First-principles data

1. a-(TiO2)0.766(Nb2O5)0.143(SiO2)0.091: r2SCAN+rVV10 (remark: a learned potential made the glass; this method failed its lab check; its conductivities tend to be low) κ_AF at 300 K 1.02 W/m·K, α(300 K) 0.419 mm²/s
2. YZn2O6 [P-31m], on the lattice of YMn2O6: r²SCAN R(589 nm) 58.77 %, optical constant n at 589 nm 1.483, imaginary refractive index (589 nm) 2.868, optical constant n at 193 nm 1.448, imaginary refractive index (193 nm) 0.098